DFT results

DFT (LDA) gives MgSc2Rh [P4/mmm, tetragonal] a unit cell volume (Z = 1) of 75.45 Å³ and a volume per atom of 18.86 Å³.
HSEsol gives La3BiO6 [Ia-3] a volume of the conventional unit cell of 1405 Å³, a number of formula units Z of 8 and a volume per atom of 17.56 Å³.